Computed values

With DFT-r2SCAN, we obtain for layered perovskite Ca2Nb2O7 (P21) (at 600 kelvin) a median free path (heat carriers) of 8.6 nm, a median speed (heat carriers) of 3.2 km/s and a median lifetime (heat carriers) of 2.2 ps.
With DFT-r2SCAN, we obtain for ScNiSi3 (Cmmm) a resistivity at 300 K (a) of 16 μΩ cm, a resistivity at 300 K (b) of 69 μΩ cm and a resistivity at 300 K (c) of 20 μΩ cm.
Calculations on RbFeNbS3 (P21/m) with DFT-r2SCAN yield a distance to the next valence band of its spin of 0.27 eV.
Calculations on hexagonal CsMgPO4·6H2O with r²SCAN+rVV10 yield an energy above hull of 0.0 meV/atom, a cohesive energy of 4.07 eV/atom and a density of 2.48 g/cm³. Experimentally, CsMgPO4(H2O)6 (phase not stated) has a density of 2.43 g/cm³ (298.55 K).
With DFT-r2SCAN, we obtain for CuAsSe (Pbcn) a bulk over shear modulus of 2.37, a longitudinal sound speed of 4.34 km/s, a transverse sound speed of 2.26 km/s, a mean sound speed of 2.52 km/s, a Debye temperature of 271 K and a minimum lattice thermal conductivity of 0.64 W/(m K).
With DFT-r2SCAN, we obtain for Ca2AgAl7 (P-4m2) a plasma frequency of 4.11 eV, a rms Fermi velocity of 7.78 ×10⁵ m/s, a resistivity times mean free path of 24.1 ×10⁻¹⁶ Ω m², a lowest plasma frequency of 1.65 eV, a highest plasma frequency of 4.90 eV and a resistivity times mean free path along best axis of 17.2 ×10⁻¹⁶ Ω m².
Calculations on IrV2O5 (Pm) with r²SCAN+U yield an energy of formation of -1.97 eV per atom.
Calculations on CuInSe2(101) with a FeP2(010) overlayer with r²SCAN+rVV10 yield a work of separation of 0.787 J/m², a shortest distance across of 2.23 Å and an interface dipole of 0.325 eV.
Calculations on n-type carriers in Bi2O2Se (C2/c) with HSE06 with spin–orbit coupling yield a Seebeck coefficient at 300 K (doping 1e+18 per cm³) of -427 μV/K, a Seebeck coefficient at 300 K (doping 1e+19 per cm³) of -234 μV/K, a Seebeck coefficient at 300 K (doping 1e+20 per cm³) of -81 μV/K and a Seebeck coefficient at 300 K (doping 1e+21 per cm³) of -21 μV/K.
With DFT-r2SCAN, we obtain for the (110) surface of La4Ge3 (I-43d) (ending in half a plane of La over LaGe) a work function of 2.72 eV.
Calculations on Bi replacing Ca in SrCaNb2O6 (I-42m) (1 out of 4) with DFT-HSE06 yield a substitution energy of 5.91 eV.
Calculations on CaSi(BO3)2 (R-3) with r²SCAN+U, scaled to measurement yield an energy of Mn²⁺'s emission from r2SCAN+U of 2.34 eV.
With r²SCAN+rVV10 with HSE06 band edges, we obtain for the interface between Sc(0001) and tetragonal zirconia-type HfO2(101) an electron barrier of 1.40 eV.
With DFT-r2SCAN, we obtain for RbUIrO6 (Imma) an electrons per atom (filled shells, Rb 4p) of 6.0, a band centre from the valence band top (filled shells, Rb 4p) of -10.37 eV, an electrons per atom (filled shells, U 6d) of 1.7, a band centre from the valence band top (filled shells, U 6d) of -4.13 eV, an electrons per atom (filled shells, U 5f) of 2.5 and a band centre from the valence band top (filled shells, U 5f) of -2.69 eV.
Calculations on Cd2Sn2Sb3As (C2) with HSE06+D3 yield a calculated band gap of 0.35 eV.
Calculations on TiRuRhPt (Pmmm) with DFT-r2SCAN yield an elastic constant (C11) of 386 GPa, an elastic constant (C12) of 220 GPa, an elastic constant (C13) of 190 GPa, an elastic constant (C22) of 396 GPa, an elastic constant (C23) of 180 GPa and an elastic constant (C33) of 420 GPa.